Calculated properties

We ran PBEsol on orthorhombic BaCl<sub>2</sub> and found that its cell volume (12 atoms) is 340.6 Å³ and its volume per atom is 28.38 Å³.
We ran MEAM (force field) on Mn<sub>3</sub>Co (Pm-3m) and found that its cell volume is 47.56 Å³, its number of atoms in the cell is 4 and its volume per atom is 11.89 Å³.
When ZrSiC<sub>2</sub> (Cm) is calculated with PBEsol, the cell volume is 407.0 Å³, the number of atoms in the cell is 32 and the volume per atom is 12.72 Å³.
When Cs<sub>2</sub>AgVS<sub>4</sub> (Fddd) is calculated with r²SCAN+rVV10, the cell volume is 1907 Å³ and the number of atoms in the cell is 64.
We ran PET-OMAD-S (machine-learned potential) on InS (I4/mcm) and found that its cell volume is 384.4 Å³ and its number of formula units Z is 8.
We ran r2SCAN on SrZrO<sub>2</sub>S (P4mm) and found that its cell volume is 92.50 Å³, its number of formula units Z is 1 and its volume per atom is 18.50 Å³.
We ran r2SCAN on ScInS2 (R-3m) and found that its cell volume (hexagonal axes) is 271.9 Å³ and its number of formula units Z is 3.
When gamma-WO<sub>3</sub> is calculated with PBEsol, the cell volume (Z = 8) is 439.9 Å³.
When SiC (P3m1) is calculated with WC, the cell volume (Z = 5) is 105.1 Å³.
When BaSnBi2 (Cmcm) is calculated with PBEsol, the cell volume is 536.9 Å³ and the number of atoms in the cell is 16.
We ran optB88-vdW on NbRuRhCu (Pmmm) and found that its cell volume is 57.58 Å³ and its number of formula units Z is 1.
When Y<sub>10</sub>Sn<sub>3</sub>Te<sub>3</sub> (P-62m) is calculated with r2SCAN, the cell volume is 446.9 Å³, the number of formula units Z is 1 and the volume per atom is 27.93 Å³.
We ran MACE-MPA-0 (machine-learned potential) on Ti<sub>3</sub>Ru (Immm) and found that its cell volume is 124.8 Å³ and its number of formula units Z is 2.
When V5MoFe4 (P4/mmm) is calculated with PET-OMat-S (machine-learned potential), the cell volume (10 atoms) is 124.8 Å³ and the volume per atom is 12.48 Å³.
We ran SevenNet-0 (machine-learned potential) on V4CN3 (Cmmm) (remark: doubtful: it relaxed to a cell whose proportions differ from the given one's by over 8%) and found that its cell volume is 143.5 Å³ and its number of formula units Z is 2.
When CuNb4Se8 (P63/mmc) is calculated with r²SCAN+rVV10, the cell volume is 530.1 Å³ and the number of atoms in the cell is 26.
When NbRh<sub>4</sub>Al (F-43m) is calculated with LDA, the cell volume (24 atoms) is 353.9 Å³.
We ran PBEsol on ZrVMo2N4 (P3m1) and found that its cell volume is 79.58 Å³ and its number of atoms in the cell is 8.
We ran PBEsol on TaAu<sub>2</sub>Pd (Pmmn) and found that its cell volume (8 atoms) is 129.7 Å³.
When Mg6TlIn3 (P21/m) is calculated with r2SCAN, the cell volume (Z = 2) is 453.2 Å³ and the volume per atom is 22.66 Å³.
When GaAsO4 (C2221) is calculated with MS2, the cell volume is 349.8 Å³ and the number of atoms in the cell is 24.
When CaCO3 (Imm2) is calculated with r2SCAN, the cell volume is 118.8 Å³ and the number of formula units Z is 2.
When CaTiO<sub>3</sub> (R-3) is calculated with PET-OMAD-S (machine-learned potential), the cell volume (hexagonal axes, Z = 6) is 357.4 Å³.
We ran CHGNet 0.3.0 (machine-learned potential) on Mg2HgCo3O6 (P3m1) and found that its cell volume (12 atoms) is 130.9 Å³ and its volume per atom is 10.91 Å³.